Compound	Space group	Functional	Spin-spiral twist rate from the generalised Bloch theorem [° per nm]
FeF3	P2_1/m	LDA+U	184